Computed values

Compound & Symmetry & Case & Functional & Remark & Result \\
\hline
Ag2V3S6Se & P31m & neutral Se-on-Ag antisite, 36-atom cell & LDA & doubtful: the cells may differ in a second way, such as a distortion that only some of them made, so their differences needn't come from the stated change & D(E) averaged from about 0.4 eV below to about 0.4 eV above E$_{F}$ 0.480 states/eV per atom \\
Ta$_{3}$Nb$_{2}$CrC$_{6}$ & No. 156 & [1$\bar{1}$00] axis strained uniaxially by -4.5% & MS-PBEl & - & D(E) averaged from about 0.4 eV below to about 0.4 eV above E$_{F}$ 0.320 states/eV per atom; near-E$_{F}$ spin polarization 4.72 %; maximum spin magnetic moment on a single atom 2.169 μ_B \\
Ge$_{2}$BiGaTe$_{5}$ & No. 160 & neutral Ge-on-Bi antisite (Ge$_{Bi}$), 36-site supercell & vdW-DF-cx & doubtful & D(E) averaged from about 0.4 eV below to about 0.4 eV above E$_{F}$ 0.342 states/eV per atom \\
SrCo$_{2}$GeP & No. 107 & neutral P-on-Co antisite (P$_{Co}$), 25-site supercell & r²SCAN & - & D(E) averaged from about 0.4 eV below to about 0.4 eV above E$_{F}$ 0.490 states/eV per atom \\
Ge$_{6}$Si$_{5}$C$_{3}$ & No. 8 & P = 4 GPa & r²SCAN & - & D(E) averaged from about 0.4 eV below to about 0.4 eV above E$_{F}$ 0.055 states/eV per atom \\
MnIn12 & Im-3 & - & vdW-DF-cx & - & D(E) averaged from about 0.4 eV below to about 0.4 eV above E$_{F}$ 0.520 states/eV per atom; near-E$_{F}$ spin polarization -19.14 %; maximum spin magnetic moment on a single atom 3.723 μ_B \\
Ti$_{4}$MnCu & No. 123 & neutral Ti-on-Cu antisite (Ti$_{Cu}$), 24-site supercell & PBEsol & - & D(E) averaged from about 0.4 eV below to about 0.4 eV above E$_{F}$ 1.417 states/eV per atom; near-E$_{F}$ spin polarization -1.93 %; total magnetic moment per cell 2.249 μ_B; maximum spin magnetic moment on a single atom 0.950 μ_B \\
monoclinic wolframite-type cupric tungstate & - & - & PBEsol & not the ground state; doubtful & D(E) averaged from about 0.4 eV below to about 0.4 eV above E$_{F}$ 0.328 states/eV per atom; near-E$_{F}$ spin polarization -45.55 % \\
Co7CuAg2 & Amm2 & - & r²SCAN & - & D(E) averaged from about 0.4 eV below to about 0.4 eV above E$_{F}$ 0.733 states/eV per atom; near-E$_{F}$ spin polarization -66.46 %; maximum spin magnetic moment on a single atom 1.971 μ_B; mixing enthalpy with respect to Amm2 Co$_{7}$Ag$_{3}$ and Amm2 Co$_{7}$Cu$_{3}$ -18.59 meV atom⁻¹ \\
Ru$_{3}$IrCo$_{3}$ & No. 156 & - & PBEsol & - & D(E) averaged from about 0.4 eV below to about 0.4 eV above E$_{F}$ 1.070 states/eV per atom; near-E$_{F}$ spin polarization -10.11 %; arithmetic mean of the Voigt and Reuss shear moduli 157.9 GPa; E$_{VRH}$ 402.1 GPa; elastic modulus C$_{11}$ 544.8 GPa; elastic modulus C$_{12}$ 192.9 GPa \\
Y2FeAl2Ga4 & I4/mmm & - & LDA & - & D(E) averaged from about 0.4 eV below to about 0.4 eV above E$_{F}$ 0.499 states/eV per atom; near-E$_{F}$ spin polarization -30.26 %; maximum spin magnetic moment on a single atom 1.033 μ_B; magnetocrystalline anisotropy energy (positive for an easy axis) -0.004 meV atom⁻¹; uniaxial magnetocrystalline anisotropy constant K$_{u}$ (positive for easy axis) -0.036 MJ/m³; orbital contribution to the magnetic moment of the most magnetic element 0.071 μ_B \\
Sr$_{2}$PdIn$_{2}$Sn$_{4}$ & No. 139 & neutral Pd self-interstitial (Pd$_{i}$), 36-site supercell & HSE06 & - & D(E) averaged from about 0.4 eV below to about 0.4 eV above E$_{F}$ 0.411 states/eV per atom \\
famatinite Cu$_{3}$SbS$_{4}$ & - & Hf replacing Sb (Hf$_{Sb}$), 1-in-4 replacement & r²SCAN & - & D(E) averaged from about 0.4 eV below to about 0.4 eV above E$_{F}$ 0.380 states/eV per atom \\
Mo$_{5}$Ge$_{3}$ & No. 140 & -2.25% [110] uniaxial strain, lateral dimensions fixed & HSEsol & - & D(E) averaged from about 0.4 eV below to about 0.4 eV above E$_{F}$ 0.492 states/eV per atom \\
CuV$_{2}$O$_{4}$ & No. 227 & - & PBEsol & not the ground state & D(E) averaged from about 0.4 eV below to about 0.4 eV above E$_{F}$ 0.758 states/eV per atom; near-E$_{F}$ spin polarization 62.12 %; arithmetic mean of the Voigt and Reuss shear moduli 36.23 GPa; E$_{VRH}$ 101.5 GPa; elastic modulus C$_{11}$ 220.4 GPa; elastic modulus C$_{12}$ 145.0 GPa \\
Mo$_{7}$CrN$_{8}$ & No. 156 & - & PBEsol & - & D(E) averaged from about 0.4 eV below to about 0.4 eV above E$_{F}$ 0.436 states/eV per atom \\